r2SCAN+rVV10 run on TiMgOx glass (Ti:Mg = 88:12) (remark: a learned potential made the glass) finished: amorphous limit of thermal conductivity (Cahill–Pohl) at 300 K = 1.2 W/m·K, κ_min (Cahill-Pohl, high-T limit) = 1.5 W/m·K, longitudinal elastic wave speed = 6.56 km/s, transverse sound velocity = 3.42 km/s
DFT-r2SCAN run on Rb2NpPuO6 [Fm-3m, #225] finished: NN Np–O separation = 2.08 angstrom, NN Pu–O separation = 2.23 angstrom, NN Rb–O separation = 3.05 angstrom
DFT-r2SCAN run on SrPd2PtAs [P4/nmm, #129] finished: volume per atom = 20 Å3/atom
DFT-r2SCAN run on BeCuGaS3 [Cm, #8] (remark: doubtful) finished: harmonic mean of the directional hole effective masses = 1.166 mₑ
DFT-r2SCAN run on CaPtNpO6 [P-31c] finished: on-site magnetic moment m_Np = 1.06 μB, on-site magnetic moment m_O = -0.05 μB
DFT-r2SCAN run on Y2SnF8 [C2/m, #12], 119Sn Mössbauer spectroscopy finished: δ(Sn) relative to CaSnO3 or SnO2 = 4.74 mm/s, Sn Mössbauer ΔEQ = -0.40 mm/s, principal EFG component Vzz at the Sn site = 4.72 ×10²¹ V/m², (Vxx − Vyy)/Vzz at the Sn site = 0.42
DFT-r2SCAN run on SrNiC2 [Amm2, #38] finished: principal EFG component Vzz at the Sr site = -7.02 ×10²¹ V/m², (Vxx − Vyy)/Vzz at the Sr site = 0.17, magnitude of CQ(Sr) = 51.7 MHz, max. NQR freq. (Sr) = 8.60 MHz, principal EFG component Vzz at the Ni site = 12.0 ×10²¹ V/m², (Vxx − Vyy)/Vzz at the Ni site = 0.10
DFT-HSE06 run on Cu3Ti2O6 [C2/m, #12] (remark: relaxed again to a volume 12% larger than its try's) finished: HSE06 frequency of the most intense IR mode = 289 cm-1, HSE06 integrated intensity of the strongest infrared band = 3807 km/mol per formula unit, HSE06 total integrated infrared absorption intensity per unit volume = 74.45 km/mol per Å³, relative contribution of the most intense peak to the total infrared intensity at the HSE06 level = 34 %, maximum phonon frequency ω_max at Γ (HSE06, no NAC) = 864 cm-1
DFT-r2SCAN run on Sr2MgH6 [P-3m1], (11-21) surface finished: surface energy = 0.6 J/m2
r2SCAN+U run on Ba5AlMo2O11 [Pnma, #62] finished: net magnetization = 0.0 Bohr magnetons per atom
SOGGA11 run on Ca4NPTe [Cmcm, #63] finished: harmonic mean of the directional hole effective masses = 0.348 mₑ
r2SCAN+rVV10 run on Tl5AsS4Cl2 [Amm2, #38] finished: computed energy band gap = 1.5 eV
r2SCAN+rVV10 run on TiSn2Se6 [C2/m, #12] finished: Ti 3d orbital occupancy per atom = 2.5, centroid of the occupied Ti 3d PDOS (E_VBM = 0) = -2.47 eV, Sn 5s orbital occupancy per atom = 1.2, centroid of the occupied Sn 5s PDOS (E_VBM = 0) = -7.87 eV, Sn 5p orbital occupancy per atom = 2.1, Se 4p orbital occupancy per atom = 4.5
DFT-r2SCAN run on K3PbCu2F9 [P-3m1] finished: NN Cu–F separation = 1.99 angstrom, NN Pb–F separation = 2.38 angstrom, NN K–F separation = 2.74 angstrom
DFT-r2SCAN run on SrCaCu2Ge2 [P-3m1, #164] (remark: metallic, and in good metals electrons carry most of the heat) finished: B/G = 2.15, longitudinal sound velocity = 4.38 km/s, S-wave velocity VS = 2.35 km/s, average sound speed v_avg = 2.62 km/s, Debye temperature = 279 K, theoretical minimum κL = 0.64 W/m·K
DFT-r2SCAN run on Y8As3PS3 [R-3m, #166] finished: Y 4d orbital occupancy per atom = 2.1, As 4s orbital occupancy per atom = 1.5, centroid of the occupied As 4s PDOS (EF = 0) = -11.29 eV, As 4p orbital occupancy per atom = 3.9, centroid of the occupied As 4p PDOS (EF = 0) = -3.16 eV, P 3p orbital occupancy per atom = 3.9
DFT-r2SCAN run on Y5Ni2Pt [I4/mcm, #140] finished: resistivity × MFP, worst axis = 33.0 ×10⁻¹⁶ Ω m², transport spin polarization Pt = -16 %
DFT-r2SCAN run on zinc selenite [Pnma, #62] finished: Fröhlich coupling constant α for holes = 4.62, binding energy of the hole polaron = 246 meV, polaron effective mass mp* (holes) = 8.5 mₑ, average longitudinal optical (LO) phonon energy = 50 meV
r2SCAN+U shifted to the HSE06 gap run on MnFe3Nb8O24 [P1] finished: computed offset of the absorption onset above the band gap = 0.18 eV, absorption threshold for vertical transitions at α = 10 μm⁻¹ = 3.91 eV, α_dir(589 nm) = 0.00 per μm, ideal solar cell efficiency η (thickness L = 0.5 μm, direct absorption) = 9.9 %
r2SCAN+rVV10 run on Cu3Au (111)/corundum-type In2O3 (11−20) finished: film–substrate separation = 1.56 angstrom
DFT-r2SCAN run on Sc2CoP [Amm2, #38] finished: formation energy from the elements = -1.0 eV/atom
DFT-r2SCAN run on Ta2MnFe3 [P6_3/mmc, #194], neutral Fe-site vacancy finished: total magnetic moment change ΔM upon vacancy formation = 2.57 μB
DFT-r2SCAN run on Mg2Cu3Zn [P6_3/mmc, #194] finished: volume per atom = 14 Å3/atom
r2SCAN with HSE06 band edges run on Mg4TiN4 [P-1, #2], N-site vacancy, site 2i at 0.34 0.32 0.53 finished: FWHM at 300 K of the luminescence from electron capture by a centre of charge +2 = 0.43 eV